Simulation summary

Hg-In compound Hg<sub>8</sub>In (C2/m, monoclinic); r2SCAN, from the optical spectrum; Drude plasma frequency: 6.75 eV